Computed values

r²SCAN gives a Br substitutional on O (Br(O)) in a-Si-N-O (40 at.% N and 20 at.% O, balance Si) (site-averaged, E_F at the VBM, chemical potentials from solid Br₂ and O₂ molecules) (remark: the same calculation in HSE06 failed its lab check in oxides; a learned potential made the glass) a defect formation energy (q = +1) of 4.14 eV, a defect formation energy (q = 0) of 6.07 eV and a defect formation energy (q = -1) of 7.81 eV.
r2SCAN+rVV10 shifted to the HSE06 gap predicts that C₆H₆BrCuNO₄ (space group P2₁/c) has a direct absorption onset at α = 1 μm⁻¹ of 3.50 eV, a calculated offset of the absorption onset above the band gap of 0.11 eV, a direct absorption onset at α = 10 μm⁻¹ of 4.62 eV, an absorption coefficient at 589 nm from direct transitions of 0.00 per μm and an ideal solar cell efficiency for a 0.5 μm thick absorber with direct absorption only of 0.8 %.
r²SCAN gives SrCa₂RhIn (space group P4/mmm) an absorption cross section per particle volume (C_abs/V) for a small sphere immersed in water, 400 to 700 nm of 27 μm²/μm³ and an absorption cross section per particle volume (C_abs/V) for a small sphere immersed in water, 700 to 1350 nm of 11 μm²/μm³.
r²SCAN gives BaVOF5 (space group Pbcm) a formation energy relative to the convex hull of 0.0 meV per atom, a cohesive energy of 5.20 eV atom⁻¹ and a crystal density of 4.15 g/cm³.
rVV10 gives HgSnS₂ (space group P4/mmm) an E_f of -0.36 eV atom⁻¹.
r2SCAN+rVV10 gives Cs₂NaTlSb₂ (space group Ibam) a band center ε_5s − E_VBM of occupied Sb states of -8.24 eV, a number of electrons in occupied 5p states per Sb atom of 4.1 and a band center ε_5p − E_VBM of occupied Sb states of -1.24 eV.
HSE gives Ba₅Mg (space group P4/mmm) a DOS within ~0.2 eV of E_F of 1.283 states/eV per atom.
r²SCAN gives Ni₅Zn₄ (space group I4/mmm) a C11 of 275 GPa, a C12 of 69.9 GPa, a C13 of 133 GPa, a C33 of 225 GPa, a C44 of 102 GPa and a C66 of 27.0 GPa.
r2SCAN shifted to the HSE06 gap + spin-orbit coupling predicts that Fr₂PbF₆ (space group P3̄m1) has an ordinary refractive index at 589 nm of 1.61 and an index of refraction for c-polarized light (589 nm) of 1.60.
r2SCAN shifted to the HSE06 gap predicts that Al₂CrS₄ (space group I4̄) has a refractive index n (λ → ∞) of 2.15, a high-frequency dielectric constant of 4.61, a RI at 589 nm of 2.25, a double refraction at long wavelengths of 0.058, a refractive-index anisotropy at 589 nm of 0.052 and a direct absorption onset at α = 1 μm⁻¹ of 2.55 eV.
r²SCAN predicts that La₂MgPd₄Al₃ (space group P4̄m2) has a λ_dip (reflectance) of 400 nm and a reflectance R(λ_dip) of 32 %.
HSE gives pyrochlore Tm₂Ru₂O₇ (remark: 4f levels left out) a calculated smallest valence-to-conduction band separation at the same k-point of 1.76 eV.